Computed values

[DFT (r2SCAN)] Sr2HoSbO6 (space group P21/c), at 300 K: median free path (heat carriers) = 31 nm, median speed (heat carriers) = 2.9 km/s, median lifetime (heat carriers) = 10 ps
[DFT (r2SCAN)] pyrochlore dysprosium stannate, at 300 K: median free path (heat carriers) = 76 nm, median speed (heat carriers) = 3.3 km/s, median lifetime (heat carriers) = 14 ps
[DFT (r2SCAN)] Dy3Au3Sb4 (space group I-43d, #220), at 600 K: median free path (heat carriers) = 18 nm, median speed (heat carriers) = 1.8 km/s, median lifetime (heat carriers) = 11 ps
[r2SCAN+rVV10] Ag2CdSiTe3Se (space group Cm, #8), at 300 K: median free path (heat carriers) = 14 nm, median speed (heat carriers) = 1.4 km/s, median lifetime (heat carriers) = 10 ps
[DFT (r2SCAN)] distrontium germanide (space group Fm-3m, #225), at 600 K: median free path (heat carriers) = 11 nm, median speed (heat carriers) = 2.4 km/s, median lifetime (heat carriers) = 4.4 ps
[DFT (r2SCAN)] Nb2Pd3Se8 (space group Pbam, #55), at 300 K: median free path (heat carriers) = 84 nm, median speed (heat carriers) = 1.9 km/s, median lifetime (heat carriers) = 37 ps
[DFT (r2SCAN)] HfTi3N4 (space group Pm-3m, #221), at 300 K: median free path (heat carriers) = 130 nm, median speed (heat carriers) = 3.7 km/s, median lifetime (heat carriers) = 35 ps
[DFT (r2SCAN)] MgSc2O4 (space group Fd-3m), at 600 K: median free path (heat carriers) = 46 nm, median speed (heat carriers) = 4.5 km/s, median lifetime (heat carriers) = 9.2 ps
[DFT (r2SCAN)] PrBO3 (space group Pnma), at 600 K: median free path (heat carriers) = 7.1 nm, median speed (heat carriers) = 3.0 km/s, median lifetime (heat carriers) = 2.4 ps
[DFT (r2SCAN)] Ca5MnS6 (space group C2/m), at 300 K: median free path (heat carriers) = 12 nm, median speed (heat carriers) = 3.2 km/s, median lifetime (heat carriers) = 4.4 ps
[DFT (r2SCAN)] matlockite-type strontium fluorochloride, at 300 K: median free path (heat carriers) = 8.7 nm, median speed (heat carriers) = 2.3 km/s, median lifetime (heat carriers) = 3.9 ps
[r2SCAN+rVV10] Cd4TeSe3 (space group P-43m, #215), at 300 K: median free path (heat carriers) = 80 nm, median speed (heat carriers) = 1.7 km/s, median lifetime (heat carriers) = 62 ps
[DFT (r2SCAN)] AuRhS2 (space group C2/c, #15), at 300 K: median free path (heat carriers) = 43 nm, median speed (heat carriers) = 2.3 km/s, median lifetime (heat carriers) = 20 ps
[r2SCAN+rVV10] Ca2PI (space group R-3m), at 300 K: median free path (heat carriers) = 10 nm, median speed (heat carriers) = 2.3 km/s, median lifetime (heat carriers) = 6.4 ps
[r2SCAN+U] Cr3B7O13Br (space group F-43c), at 600 K: median free path (heat carriers) = 29 nm, median speed (heat carriers) = 4.4 km/s, median lifetime (heat carriers) = 6.8 ps
[r2SCAN+rVV10] AsPO4 (space group Pnma, #62), at 300 K: median free path (heat carriers) = 16 nm, median speed (heat carriers) = 2.7 km/s, median lifetime (heat carriers) = 4.8 ps
[DFT (r2SCAN)] lanthanum hafnate pyrochlore, at 300 K: median free path (heat carriers) = 25 nm, median speed (heat carriers) = 3.1 km/s, median lifetime (heat carriers) = 6.0 ps
[DFT (r2SCAN)] Ca2NI (space group P63/mmc, #194), at 300 K: median free path (heat carriers) = 18 nm, median speed (heat carriers) = 2.6 km/s, median lifetime (heat carriers) = 7.8 ps
[r2SCAN+U] manganese dioxide (space group Fd-3m, #227), at 300 K: median free path (heat carriers) = 110 nm, median speed (heat carriers) = 3.7 km/s, median lifetime (heat carriers) = 28 ps
[DFT (r2SCAN)] aluminum diboride (space group P6/mmm, #191), at 600 K: median free path (heat carriers) = 5.0 nm, median speed (heat carriers) = 8.1 km/s, median lifetime (heat carriers) = 0.65 ps
[DFT (r2SCAN)] Mg2Sc3CrS8 (space group R-3m, #166), at 300 K: median free path (heat carriers) = 130 nm, median speed (heat carriers) = 3.3 km/s, median lifetime (heat carriers) = 32 ps
[r2SCAN+U] CaCrP2O7 (space group P-1, #2), at 600 K: median free path (heat carriers) = 1.6 nm, median speed (heat carriers) = 2.7 km/s, median lifetime (heat carriers) = 0.61 ps
[DFT (r2SCAN)] CaMn2P2 (space group P-3m1), at 300 K: median free path (heat carriers) = 68 nm, median speed (heat carriers) = 3.2 km/s, median lifetime (heat carriers) = 20 ps
[r2SCAN+rVV10] Sr2Ca3As4 (space group P21/c, #14), at 300 K: median free path (heat carriers) = 21 nm, median speed (heat carriers) = 2.4 km/s, median lifetime (heat carriers) = 7.8 ps
[DFT (r2SCAN)] PdSb2O6 (space group P42/mnm, #136), at 600 K: median free path (heat carriers) = 33 nm, median speed (heat carriers) = 3.2 km/s, median lifetime (heat carriers) = 9.0 ps
[DFT (r2SCAN)] A-type samarium oxide, at 600 K: median free path (heat carriers) = 6.2 nm, median speed (heat carriers) = 3.1 km/s, median lifetime (heat carriers) = 2.1 ps
[DFT (r2SCAN)] BaSb2O6 (space group P-31m), at 300 K: median free path (heat carriers) = 26 nm, median speed (heat carriers) = 2.7 km/s, median lifetime (heat carriers) = 12 ps
[r2SCAN+U] inverse spinel nickel gallate (space group Imma, #74), at 300 K: median free path (heat carriers) = 250 nm, median speed (heat carriers) = 4.1 km/s, median lifetime (heat carriers) = 49 ps
[r2SCAN+U] Ba3MnHf2O9 (space group P-3m1), at 300 K: median free path (heat carriers) = 63 nm, median speed (heat carriers) = 3.0 km/s, median lifetime (heat carriers) = 19 ps
[DFT (r2SCAN)] Ba3CuPtO6 (space group C2/c, #15), at 600 K: median free path (heat carriers) = 16 nm, median speed (heat carriers) = 2.2 km/s, median lifetime (heat carriers) = 6.2 ps
[r2SCAN+rVV10] Sn2WO5 (space group P21/c), at 600 K: median free path (heat carriers) = 7.5 nm, median speed (heat carriers) = 1.7 km/s, median lifetime (heat carriers) = 4.5 ps
[DFT (r2SCAN)] Ca3HfZr2N6 (space group C2/m), at 600 K: median free path (heat carriers) = 5.3 nm, median speed (heat carriers) = 3.7 km/s, median lifetime (heat carriers) = 1.8 ps